Computed values

chalcostibite CuSbS2 in Pnma, -0.8% biaxial strain in the (001) plane | DFT-HSE06 | lowest zone-center optical phonon frequency (negative if imaginary): 33.62 cm^-1
CaFe2O4-type SrY2O4(001) on cubic SrTiO3(110) | r2SCAN+rVV10 | work of separation: 1.54 J m-2 | minimum distance across the interface d_min: 1.94 Å | dipole-induced potential shift at the interface: -0.456 eV
BaMg2AuZn in I4mm, (100) surface, 9.0 Å film | DFT-r2SCAN | density of states within about 0.2 eV of the Fermi energy: 0.579 states/eV per atom
tricobalt boride (Co3B) in Pnma, dilute oxygen dopant on a boron site | DFT-r2SCAN | solution energy at the solubility limit: 3.66 eV | volume change: 3.2 Å³ per solute atom | impurity magnetic moment: 0.2 μB
orthorhombic ZnSiN2 in Pna21, Li on Zn's site | r2SCAN with HSE06 band edges (remark: further charges may be stable) | ε(0/1-) − E_v: 0.79 eV | E_c − ε(0/1-): 4.06 eV
ScGaGe2 in I4/mmm | DFT-r2SCAN | Ge 4s electron count per atom (filled states): 1.4 | normalized first moment of the occupied Ge 4s projected density of states about E_F: -8.44 eV | Ge 4p electron count per atom (filled states): 2.7 | normalized first moment of the occupied Ge 4p projected density of states about E_F: -3.82 eV
GaBiSe2 in C2/m | MACE-MPA-0 (machine-learned potential) | average volume per atom: 27.5 Å³ per atom
Na3NiCo3O8 in R-3m | r2SCAN+U | single-crystal elastic constant C11: 351 GPa | single-crystal elastic constant C12: 85.4 GPa | single-crystal elastic constant C13: 57.3 GPa | single-crystal elastic constant C33: 192 GPa | single-crystal elastic constant C44: 58.0 GPa | single-crystal elastic constant C14: -19.0 GPa
Ba3In(BO3)3 in R-3 | DFT-r2SCAN | single-crystal elastic constant C11: 127 GPa | single-crystal elastic constant C12: 52.0 GPa | single-crystal elastic constant C13: 64.7 GPa | single-crystal elastic constant C33: 181 GPa | single-crystal elastic constant C44: 45.0 GPa | single-crystal elastic constant C14: -0.9 GPa
cubic PbS(111) on enargite-type Cu3PSe4(010) | r2SCAN+rVV10 | work of separation: 0.27 J m-2 | minimum distance across the interface d_min: 3.10 Å | dipole-induced potential shift at the interface: -0.34 eV
Ca2MnPd5Cu2 in P4/mbm | DFT-r2SCAN | electric field gradient (EFG) V_zz at calcium nuclei: -1.20 ×10²¹ V/m² | η_Q(Ca): 0.01 | Ca quadrupolar coupling magnitude: 1.19 MHz | highest Ca NQR frequency: 0.254 MHz | electric field gradient (EFG) V_zz at manganese nuclei: -4.69 ×10²¹ V/m² | η_Q(Mn): 0.00
CuSnTe2 in P2/m | DFT-HSE06 | bandgap calculated with spin–orbit coupling (SOC): 0.00 eV